DFT results

Crystal; Symmetry; Case; Method; Remark; Result
Ca8Pt2Sb; C2/m; -; DFT (r2SCAN); -; "mean Bader basin volume (Ca) 18.7 Å³; mean Bader basin volume (Pt) 60.9 Å³; mean Bader basin volume (Sb) 64.5 Å³"
Ag2ClF; Cmce; -; DFT (r2SCAN); -; "energy above hull 38 meV/atom; cohesive energy 2.84 eV/atom; density 5.64 g/cm³"
Ta2CO; P4/mmm; -; MACE-MPA-0 (machine-learned potential); -; lowest optical phonon at the zone centre (negative if imaginary) 96.10 cm⁻¹
film of MoSi2-type TaNi2(001) on trigonal CaMg2N2(0001); -; -; r2SCAN+rVV10; this method failed a lab check: work of separation; work of separation 1.91 J/m²
CdSnO2; I-42d; -; DFT (r2SCAN); without LO-TO splitting; highest zone-center phonon 430 cm⁻¹
ZnTcO3F3; Pmn21; (110) slab; DD-RSH-CAM, as a correction to r2SCAN+rVV10; -; "surface ionisation energy by DD-RSH-CAM 11.31 eV; surface electron affinity by DD-RSH-CAM 5.41 eV"
Sc3GeSe2; Immm; -; DFT (r2SCAN); -; "interband ε2 (3 eV) 9.8; interband ε2 (5 eV) 6.3"
monoclinic zirconium oxide; P21/c; electrons; HSE06 + spin-orbit coupling; -; "Seebeck coefficient at 600 K (doping 1e+18 per cm³) -692 μV/K; Seebeck coefficient at 600 K (doping 1e+19 per cm³) -494 μV/K; Seebeck coefficient at 600 K (doping 1e+20 per cm³) -299 μV/K; Seebeck coefficient at 600 K (doping 1e+21 per cm³) -126 μV/K"
Ti3VC2; Imma; -; DFT (r2SCAN); -; volume 12.6 Å³ per atom
Nb2Cr3Mn; P63/mmc; -; DFT (r2SCAN); -; "quadrupole coupling size (Cr) 3.47 MHz; highest NQR line (Cr) 1.83 MHz; field gradient Vzz (Mn) -2.48 ×10²¹ V/m²; field gradient's asymmetry (Mn) 0.14; quadrupole coupling size (Mn) 19.8 MHz; highest NQR line (Mn) 5.91 MHz"
LaB2O4F; Pbca; -; DFT (r2SCAN); -; "elastic constant (C44) 64.6 GPa; elastic constant (C55) 13.8 GPa; elastic constant (C66) 23.8 GPa"
Al2GeSe4; Cccm; -; DFT (r2SCAN); -; "energy above hull 119 meV/atom; cohesive energy 3.69 eV/atom; density 4.34 g/cm³"
GaSbO4; Cmmm; holes; HSE06 + spin-orbit coupling; -; "Seebeck coefficient at 600 K (doping 1e+18 per cm³) 635 μV/K; Seebeck coefficient at 600 K (doping 1e+19 per cm³) 438 μV/K; Seebeck coefficient at 600 K (doping 1e+20 per cm³) 246 μV/K; Seebeck coefficient at 600 K (doping 1e+21 per cm³) 98 μV/K"
Hf5Hg; P4/mmm; -; MACE-MPA-0 (machine-learned potential); -; lowest optical phonon at the zone centre (negative if imaginary) 47.27 cm⁻¹
Cs3Sr2Br4Cl3; Imm2; -; r2SCAN+rVV10; -; "energy above hull 45 meV/atom; cohesive energy 3.74 eV/atom; density 3.45 g/cm³"
ordered Mg0.25Zn0.75S0.5Se0.5; R3m; -; hybrid DFT (HSE06); -; formation energy -1.05 eV per atom